Calculated properties

Compound  Symmetry  System  Method  Remark  Result  experiment
Lu(TeO3)F  P21/m  -  r2SCAN  -  lutetium electric field gradient (V$_{zz}$) 7.69 ×10²¹ V/m²; EFG asymmetry (Lu) 0.72; Lu NQCC (absolute value) 649 MHz; maximum lutetium nuclear quadrupole resonance (NQR) frequency 131 MHz; tellurium electric field gradient (V$_{zz}$) -43.9 ×10²¹ V/m²; EFG asymmetry (Te) 0.25  -
monoclinic Cr(BF$_{4}$)F  C2/c  -  r2SCAN+U  -  T$_{CW}$ 8.4 K  -
bcc W(110) grown on BaZrO$_{3}$(100), lattice match 2  -  -  r2SCAN+rVV10  -  shortest interatomic distance across the interface 2.02 Å; dipole potential step across the interface 1.90 eV  -
rhombohedral Zn$_{2}$SeTe  R3m  under biaxial strain of +2% in the (0001) plane  r2SCAN  -  elastic strain energy 6.656 meV per atom; mean in-plane stress σ$_{∥}$ (positive = tensile) 2.144 GPa  -
orthorhombic K$_{2}$N$_{2}$SO$_{5}$  Pnma  -  r2SCAN  -  electron density-of-states effective mass 12 m0; effective DOS N$_{c}$ (T = 300 K) 1.1e+21 cm⁻³; energy difference between the first and second conduction bands 0.00 eV; hole mass 9.5 m0; m$_{dh}$* 11 m0; effective density of states for holes at T = 300 K 8.6e+20 cm⁻³  -
orthorhombic TaV$_{3}$Ni$_{4}$  Pmm2  with the lattice vectors of TaV$_{3}$Pd$_{4}$  r2SCAN  -  density of electronic states g(E) within roughly 0.2 eV on either side of the Fermi level 0.835 states/eV per atom  -
Si3N4  -  Zr migration by the interstitial mechanism, β-phase, charge +2, unpaired electrons: 2  CCSD(T) embedded in RPA+  The program warned of embedding_open_shell_cut; this method missed its lab check  migration barrier along [0 0 1] 0.75 eV  -
orthorhombic NbVNiIr  Pmmm  -  r2SCAN  -  V-projected spin moment magnitude from a calculation with spin-orbit coupling 0.89 μ_B  -
triclinic BCAO  P$\bar{1}$  -  r2SCAN+U  -  shortest As–O bond length 1.67 Å; shortest Co–O bond length 2.00 Å; shortest Ba–O bond length 2.73 Å  -
triclinic Na$_{3}$Ga$_{3}$SiSe$_{8}$  P$\bar{1}$  -  r2SCAN+rVV10  -  ρ$_{calc}$ 4.07 g cm⁻³; ΔE vs. competing phases 12 meV per atom; cohesion energy 3.50 eV per atom  -
monoclinic Ba$_{2}$Sr$_{3}$Ca$_{4}$  C2/m  -  r2SCAN  -  Fermi-level density of states 1.33 per eV per atom  -
Ag2Au3Zn4  C2/m  -  r2SCAN  -  elastic constant C$_{44}$ 24.0 GPa; elastic constant C$_{55}$ 22.3 GPa; elastic constant C$_{66}$ 38.9 GPa; elastic constant C$_{15}$ 21.8 GPa; elastic constant C$_{25}$ -27.6 GPa; elastic constant C$_{35}$ 1.5 GPa  -
monoclinic (H$_{3}$O)UVO$_{6}$  P2$_{1}$/c  -  r2SCAN+rVV10  -  occupation n_2p per O atom 4.6; centre of gravity of the occupied O 2p states with respect to the top of the valence band -2.57 eV; occupation n_1s per H atom 0.4; centre of gravity of the occupied H 1s states with respect to the top of the valence band -8.13 eV  -
triclinic Bi$_{8}$In$_{4}$CrNb$_{3}$O$_{28}$  P1  -  r2SCAN  -  shear modulus of elasticity 40 GPa; E 105 GPa  -
CuZn(110)/Sr-terminated SrHfO$_{3}$(101) (orthorhombic perovskite structure)  -  -  r2SCAN+rVV10  this method failed a lab check: a work of adhesion's change between two substrates  interfacial cleavage energy 1.22 J/m2; min(W$_{sep}$, 2γ_metal) 1.22 J/m2; contact angle θ 104 deg  -
tetragonal Hf$_{2}$IrAu$_{3}$  P4mm  -  r2SCAN  -  real part of the dielectric constant at a wavelength of 633 nm 15; imaginary relative permittivity (2nk) at 633 nm 14  -
orthorhombic LiAl(CN$_{2}$)$_{2}$  Pbcn  -  r2SCAN with spin–orbit coupling  -  valence-band spin splitting 0.00 meV; valence-band linear Rashba/Dresselhaus spin-splitting coefficient 0.00 eV Å; spin-orbit-induced spin splitting in the conduction band 0.00 meV; linear spin-splitting coefficient of the conduction band 0.00 eV Å  -
orthorhombic LiB$_{4}$  Cmmm  -  r2SCAN  -  heat of formation -0.2 eV per atom  -
tetragonal YPd$_{3}$B  P4mm  -  r2SCAN  -  plasma frequency 4.19 eV; √⟨v_F²⟩ 7.34 ×10⁵ m/s; ρ$_{0}$ × λ 21.8 ×10⁻¹⁶ Ω m²; smallest principal plasma frequency 4.15 eV; ħω_p (max) 4.26 eV; best-axis ρλ 20.0 ×10⁻¹⁶ Ω m²  -
Ga4As2PSb  I-4  -  r2SCAN  -  minimum optical phonon frequency ω$_{min}$ at the Γ point (imaginary modes negative) 78.93 1/cm  -
Fm-3m HoTe(100) on Cmcm InPO4(112)  -  -  r2SCAN+rVV10  -  shortest interatomic distance across the interface 2.06 Å; dipole potential step across the interface -1.53 eV  -
monoclinic Ba$_{2}$Sr$_{8}$Zn  C2/m  -  r2SCAN  -  cohesion energy 1.77 eV per atom; ρ$_{calc}$ 2.93 g cm⁻³  -
triclinic Rb$_{4}$BeO$_{3}$  P$\bar{1}$  -  HSE06  -  calculated bandgap 3.1 eV  -
L12 Ni$_{3}$Cu  -  (221) facet  r2SCAN  -  electron work function 4.7 eV  -
trigonal AgBiCoF$_{6}$  P$\bar{3}$1c  -  r2SCAN+U  -  E(VB) − E(VB−1) in the spin channel of the valence-band maximum 0.00 eV  -
triclinic Cd$_{2}$Mn(PO$_{4}$)$_{2}$  P$\bar{1}$  -  r2SCAN+U  -  effective mass of holes at 10° to the a-axis 4.0 m0; hole mass m$_{h}$ at 14 degrees from [1$\bar{1}$1] 9.4 m0; hole mass m$_{h}$ at 23 degrees from [011] 28 m0  -
orthorhombic LaNiRh  Imma  -  r2SCAN  -  elastic constant C$_{11}$ 183 GPa; elastic constant C$_{12}$ 92.6 GPa; elastic constant C$_{13}$ 125 GPa; elastic constant C$_{22}$ 184 GPa; elastic constant C$_{23}$ 102 GPa; elastic constant C$_{33}$ 155 GPa  -
orthorhombic NaGaSeS  I2$_{1}$2$_{1}$2$_{1}$  -  HSE06  -  calculated min. direct gap 3.29 eV; calculated SOC-corrected band gap 3.27 eV  -
tetragonal zinc sulfide  P4$_{2}$/mnm  -  HSE06  -  calculated bandgap 3.4 eV  ZnS (phase not stated): band gap 3.7 eV (0 K)
trigonal HfZr$_{2}$S$_{3}$Se$_{3}$  P3m1  -  PBEsol+SOC  -  directional harmonic mean hole mass ⟨1/m$_{h}$*⟩⁻¹ 0.261 m0  -
C14H10O2  P-1  -  r2SCAN+rVV10  -  elastic constant C$_{11}$ 17.2 GPa; elastic constant C$_{12}$ 7.3 GPa; elastic constant C$_{13}$ 10.4 GPa; elastic constant C$_{22}$ 22.4 GPa; elastic constant C$_{23}$ 11.7 GPa; elastic constant C$_{33}$ 16.4 GPa  -
C:H glass (12 at.% H, mass density 3.036 g cm⁻³)  -  -  r2SCAN+rVV10  a learned potential made the glass; the glass is under strong stress; this method failed its lab check; its conductivities tend to be low  thermal conductivity (Allen-Feldman, 300 K) 2.32 W m⁻¹ K⁻¹; thermal diffusivity a (T = 300 K) 1.20 mm²/s  -